Calculated properties

Compound & Space group & Functional & Result \\
\hline
calcium hafnium oxide & P4/mbm & r2SCAN meta-GGA & average atomic basin volume of calcium from Bader analysis 12.6 Å^3; average atomic basin volume of hafnium from Bader analysis 9.6 Å^3; average atomic basin volume of oxygen from Bader analysis 14.2 Å^3 \\
Hf$_3$NiIr$_2$ZnAl$_2$ & Amm2 & r2SCAN meta-GGA & average atomic basin volume of hafnium from Bader analysis 13.3 Å^3; average atomic basin volume of nickel from Bader analysis 21.8 Å^3; average atomic basin volume of iridium from Bader analysis 26.7 Å^3; average atomic basin volume of zinc from Bader analysis 14.7 Å^3; average atomic basin volume of aluminum from Bader analysis 8.6 Å^3 \\
Pt$_2$RhS$_4$ & Imma & r2SCAN meta-GGA & average atomic basin volume of platinum from Bader analysis 19.1 Å^3; average atomic basin volume of rhodium from Bader analysis 13.8 Å^3; average atomic basin volume of sulfur from Bader analysis 17.6 Å^3 \\
caesium perbromate & I4$_1$/amd & r2SCAN meta-GGA & average atomic basin volume of cesium from Bader analysis 35.8 Å^3; average atomic basin volume of bromine from Bader analysis 9.9 Å^3; average atomic basin volume of oxygen from Bader analysis 18.6 Å^3 \\
Ba$_2$CeThP$_4$ & P2/m & r2SCAN+rVV10 & average atomic basin volume of barium from Bader analysis 27.9 Å^3; average atomic basin volume of cerium from Bader analysis 20.5 Å^3; average atomic basin volume of thorium from Bader analysis 22.9 Å^3; average atomic basin volume of phosphorus from Bader analysis 33.7 Å^3 \\
Ti$_2$Ni$_9$Al & P4/mmm & r2SCAN meta-GGA & average atomic basin volume of titanium from Bader analysis 8.8 Å^3; average atomic basin volume of nickel from Bader analysis 12.4 Å^3; average atomic basin volume of aluminum from Bader analysis 5.1 Å^3 \\
Ba$_6$Sr$_3$Ir & Cmcm & r2SCAN meta-GGA & average atomic basin volume of barium from Bader analysis 52.9 Å^3; average atomic basin volume of strontium from Bader analysis 68.7 Å^3; average atomic basin volume of iridium from Bader analysis 49.8 Å^3 \\
AgInBi & F$\bar{4}$3m & r2SCAN+rVV10 & average atomic basin volume of silver from Bader analysis 21.6 Å^3; average atomic basin volume of indium from Bader analysis 25.3 Å^3; average atomic basin volume of bismuth from Bader analysis 32.2 Å^3 \\
C$_{14}$H$_{10}$CdN$_6$O$_6$ & C2/c & r2SCAN+rVV10 & average atomic basin volume of cadmium from Bader analysis 14.3 Å^3; average atomic basin volume of carbon from Bader analysis 10.1 Å^3; average atomic basin volume of oxygen from Bader analysis 15.5 Å^3; average atomic basin volume of nitrogen from Bader analysis 11.1 Å^3; average atomic basin volume of hydrogen from Bader analysis 6.1 Å^3 \\
Rh$_2$VGe & Cmcm & r2SCAN meta-GGA & average atomic basin volume of rhodium from Bader analysis 16.6 Å^3; average atomic basin volume of vanadium from Bader analysis 9.9 Å^3; average atomic basin volume of germanium from Bader analysis 13.1 Å^3 \\
K$_2$RhAgH$_6$ & P$\bar{3}$m1 & r2SCAN meta-GGA & average atomic basin volume of potassium from Bader analysis 22.8 Å^3; average atomic basin volume of rhodium from Bader analysis 16.7 Å^3; average atomic basin volume of silver from Bader analysis 26.1 Å^3; average atomic basin volume of hydrogen from Bader analysis 10.3 Å^3 \\
Co$_2$Rh$_3$Ir$_3$ & Immm & r2SCAN meta-GGA & average atomic basin volume of cobalt from Bader analysis 9.9 Å^3; average atomic basin volume of rhodium from Bader analysis 13.3 Å^3; average atomic basin volume of iridium from Bader analysis 15.4 Å^3 \\
SmIr$_2$Ge$_2$ & P4/nmm & r2SCAN meta-GGA & average atomic basin volume of samarium from Bader analysis 17.6 Å^3; average atomic basin volume of iridium from Bader analysis 21.9 Å^3; average atomic basin volume of germanium from Bader analysis 14.3 Å^3 \\
gersdorffite (nickel arsenide sulfide) & P2$_1$3 & r2SCAN meta-GGA & average atomic basin volume of nickel from Bader analysis 10.8 Å^3; average atomic basin volume of arsenic from Bader analysis 17.0 Å^3; average atomic basin volume of sulfur from Bader analysis 17.9 Å^3 \\
AgBi$_2$SnS$_5$ & Cmc2$_1$ & r2SCAN+rVV10 & average atomic basin volume of silver from Bader analysis 20.3 Å^3; average atomic basin volume of bismuth from Bader analysis 23.4 Å^3; average atomic basin volume of tin from Bader analysis 18.1 Å^3; average atomic basin volume of sulfur from Bader analysis 25.8 Å^3 \\
MnRh$_4$Al$_3$ & Pmmm & r2SCAN meta-GGA & average atomic basin volume of manganese from Bader analysis 10.0 Å^3; average atomic basin volume of rhodium from Bader analysis 20.4 Å^3; average atomic basin volume of aluminum from Bader analysis 5.2 Å^3 \\
Y2HgO4 & C2/m & r2SCAN meta-GGA & average atomic basin volume of yttrium from Bader analysis 12.5 Å^3; average atomic basin volume of mercury from Bader analysis 22.2 Å^3; average atomic basin volume of oxygen from Bader analysis 14.2 Å^3 \\
NaLiPtF6 & P-31c & r2SCAN meta-GGA & average atomic basin volume of sodium from Bader analysis 7.6 Å^3; average atomic basin volume of lithium from Bader analysis 3.5 Å^3; average atomic basin volume of platinum from Bader analysis 12.3 Å^3; average atomic basin volume of fluorine from Bader analysis 14.3 Å^3 \\
CoNiZn$_4$ & Cmmm & r2SCAN meta-GGA & average atomic basin volume of cobalt from Bader analysis 13.2 Å^3; average atomic basin volume of nickel from Bader analysis 13.2 Å^3; average atomic basin volume of zinc from Bader analysis 15.3 Å^3 \\
Zr(Se$_2$O$_5$)(SeO$_4$) & Cc & r2SCAN meta-GGA & average atomic basin volume of zirconium from Bader analysis 10.4 Å^3; average atomic basin volume of selenium from Bader analysis 13.1 Å^3; average atomic basin volume of oxygen from Bader analysis 16.5 Å^3 \\
TlCoNpS$_3$ & Cmcm & r2SCAN meta-GGA & average atomic basin volume of thallium from Bader analysis 30.1 Å^3; average atomic basin volume of cobalt from Bader analysis 13.0 Å^3; average atomic basin volume of neptunium from Bader analysis 19.0 Å^3; average atomic basin volume of sulfur from Bader analysis 27.3 Å^3 \\
CeAgCl$_5$ & C2/c & r2SCAN+rVV10 & average atomic basin volume of silver from Bader analysis 20.8 Å^3; average atomic basin volume of cerium from Bader analysis 17.8 Å^3; average atomic basin volume of chlorine from Bader analysis 31.0 Å^3 \\
Ca$_2$HfRh$_4$As$_3$ & P$\bar{4}$m2 & r2SCAN meta-GGA & average atomic basin volume of calcium from Bader analysis 13.2 Å^3; average atomic basin volume of hafnium from Bader analysis 14.8 Å^3; average atomic basin volume of rhodium from Bader analysis 20.6 Å^3; average atomic basin volume of arsenic from Bader analysis 19.7 Å^3 \\
CsSbBr6 & C2/m & r2SCAN+rVV10 & average atomic basin volume of cesium from Bader analysis 40.6 Å^3; average atomic basin volume of antimony from Bader analysis 15.1 Å^3; average atomic basin volume of bromine from Bader analysis 38.1 Å^3 \\